formula	symmetry	method	result
triclinic MgPbSSe	#1	HISS	volume of the conventional unit cell 210.8 Å³; number of atoms in the cell 8; volume per atom 26.35 Å³
RbCsSc2Se4	P-6m2	DFT-r2SCAN	unit cell volume 227.0 Å³; number of atoms in the cell 8
rhombohedral Bi2Se3	R-3m	r2SCAN+D4	unit cell volume (hexagonal axes, Z = 3) 440.4 Å³
monoclinic AsNbP3Ta3	#8	DFT-r2SCAN	conventional cell volume (16 atoms) 259.0 Å³
tetragonal BLaPt3	#99	DFT-PBE	conventional cell volume (5 atoms) 85.05 Å³; volume per atom 17.01 Å³
orthorhombic ordered Ba0.75Sr0.25	#25	mBEEF	cell volume 262.3 Å³; number of atoms in the cell 4; volume per atom 65.58 Å³
cubic gallium(III) antimonide	-	DFT-HSE06	volume of the conventional unit cell 232.5 Å³; number of formula units Z 4; volume per atom 29.06 Å³
SrZnSeTe	R3m	DFT-PBEsol	unit cell volume (hexagonal axes) 318.8 Å³; number of formula units Z 3; volume per atom 26.56 Å³
orthorhombic Cu2K2SnTe4	#42	r2SCAN+rVV10	cell volume (Z = 4) 1040 Å³
HfWO4	Pc	DFT-PBE	unit cell volume 131.7 Å³; number of atoms in the cell 12; volume per atom 10.97 Å³
monoclinic Bi4Sb4Se3Te3	#8	DFT (LDA)	cell volume V (28 atoms) 842.0 Å³
rhombohedral Bi2PbSi	#160	rev-vdW-DF2	volume of the conventional unit cell (hexagonal axes, 12 atoms) 404.1 Å³